Computed values

Compound & Space group & Method & Remark & Result \\
\hline
tetragonal MoNb2Se & P42/nbc & DFT (r2SCAN) & - & total spin moment per formula unit 0.00 μB \\
monoclinic Ba8In8O19 & Cm & DFT (r2SCAN) & - & total magnetic moment per formula unit 0.00 μB \\
monoclinic BaIn2O4 & P21/m & DFT (r2SCAN) & - & magnetic moment per formula unit 0.00 μB \\
orthorhombic neodymium orthoferrite & Pnma & r²SCAN0 & in its own antiferromagnetic order; 4f moments left out & total magnetic moment per formula unit 0.00 μB \\
tetragonal Ga2O7SrY2 & I4/mmm & r²SCAN+rVV10 & - & magnetic moment 0.00 μB/formula unit \\
Sc4GeS2 & Cmcm & DFT (r2SCAN) & - & magnetic moment 0.00 μB per formula unit \\
hexagonal ReSe2Te2V & P-6m2 & DFT (r2SCAN) & another spin order may be lower & magnetic moment 1.60 μB per formula unit \\
rhombohedral HoLiO2 & R-3m & r²SCAN0 & other calculations of this phase find no net moment & total spin moment per formula unit 4.0 μB \\
orthorhombic BaEr2Se4 & Pnma & HSEsol & 4f moments left out & total magnetic moment 0.00 μB/formula unit \\
NaLuHgF6 & P-1 & PBE0 & - & magnetic moment per formula unit 0.00 μB \\
tetragonal selenium dioxide & P42/mbc & r²SCAN+rVV10 & - & net moment 0.00 μB/formula unit \\
hexagonal CSb3Th5 & P63/mcm & DFT (r2SCAN) & - & magnetic moment 0.00 μB per formula unit \\